formula  symmetry  system  theory  film refractive index at 633 nm  k_film(633 nm)
O15Pb5Ti3Zr2  Pmm2  gap: own, wavelength: 633, pitch: 285, height: 316  r2SCAN, with independent particles  2.56  0.00